Simulation summary

TlRa2TaO6 [Fm-3m] by r2SCAN -> magnetic moment 0.00 μB/formula unit
Mg2ReN3 [C2/c] by r2SCAN -> magnetic moment 0.00 μB per formula unit
O12Ti6W [R-3] by HSE06 (remark: another spin order may be lower) -> total spin moment 6.00 μB per formula unit
Ir6ScSi4 [P-6m2] by r2SCAN -> total spin moment 0.00 μB/formula unit
KNaGa2BiSb7 [Pmn21] by r2SCAN+rVV10 -> net moment 0.00 μB per formula unit
Ge2Sb2Se3Te2 [P-3m1] by r2SCAN+D4 -> magnetic moment per formula unit 0.00 μB
MoTe6TiZr [R3] by HSE06 (remark: another spin order may be lower) -> total magnetic moment per formula unit 2.33 μB
FeGe4Mn [I422] by PBEsol (remark: another spin order may be lower) -> total magnetic moment 2.46 μB per formula unit
Mg3Sc8Se16Zn [P2/m] by r2SCAN+rVV10 -> total spin moment 0.00 μB/formula unit
AlB4Nb [P6/mmm] by r2SCAN -> net magnetic moment per formula unit 0.00 μB
CaMgMo6S8 [P-1] by r2SCAN+rVV10 -> magnetic moment per formula unit 0.00 μB
Pt3Zr5 [P63/mcm] by r2SCAN -> net moment 0.00 μB/formula unit
Mg4SeTe3 [P-4m2] by r2SCAN+rVV10 -> net magnetic moment per formula unit 0.00 μB
Ac5AsP4 [P63/mmc] by r2SCAN+rVV10 -> net magnetic moment per formula unit 0.00 μB
Co6Ge3Ni2Si [P3m1] by PBEsol -> total magnetic moment 0.17 μB per formula unit
Mn15Si26 [I-42d] by BEEF-vdW -> net moment 0.69 μB per formula unit
S2Se2SnV [Pm] by PBE+D3(BJ) (remark: another spin order may be lower) -> total magnetic moment per formula unit 0.72 μB
chromium dihydride (CrH2) [Pnnm] by r2SCAN -> net moment 0.00 μB per formula unit
nitrogen pentachloride (NCl5) [R3m] by r2SCAN+D3 -> net moment 0.00 μB per formula unit
LuFeSi [Cmcm] by HSE06 (remark: doubtful: it relaxed to a cell whose proportions differ from the given one's by over 8%; another spin order may be lower) -> net moment 2.44 μB/formula unit
HgCd3Sb3As2P3 [P21] by HSE06 -> total spin moment 0.00 μB per formula unit
Ba8O48Ta14TcW [C2] by r2SCAN (remark: the magnetic order is undecided) -> magnetic moment 3.00 μB/formula unit
GePbS2 [P1] by r2SCAN+rVV10 -> magnetic moment 0.00 μB per formula unit
Ge2IrY [Immm] by r2SCAN -> net moment 0.00 μB per formula unit
calcium metatantalate (CaTa2O6) [Pmc21] by PBEsol -> total magnetic moment 0.00 μB/formula unit
CoLa2NiO6 [R-3] by optB88-vdW -> total spin moment 2.22 μB/formula unit
F6NaO2RbSn2 [Pnma] by HSE06 -> magnetic moment 0.00 μB per formula unit
O8Ti3W [C222] by PBEsol (remark: another spin order may be lower) -> magnetic moment per formula unit 1.18 μB
AcRuSi [P4/nmm] by r2SCAN (remark: the magnetic order is undecided) -> total magnetic moment 0.10 μB/formula unit
Ca5CAs2 [P21/c] by r2SCAN+rVV10 -> magnetic moment 0.00 μB/formula unit
BaFe2Se3 [Pnma] by PBE (remark: in its own antiferromagnetic order) -> net magnetic moment 0.00 μB per formula unit
AcMnOTe2 [C2/m] by r2SCAN -> total magnetic moment 4.11 μB/formula unit